Simulation summary

1. ZrLuO₃F (R3m): r²SCAN cell volume V (hexagonal axes) 209.2 Å³, number of formula units Z 3
2. Zn₂CdSeS₂ (Cc): PET-MAD-S 1.6 (machine-learned potential) unit cell volume 537.0 Å³, number of formula units Z 4
3. Ti₂TaSi₃C₆ (P3m1): PET-OMat-S (machine-learned potential) volume of the conventional unit cell (Z = 1) 145.3 Å³
4. MoIn₃O₆ (Ia3̄): r2SCAN+U conventional cell volume (80 atoms) 1034 Å³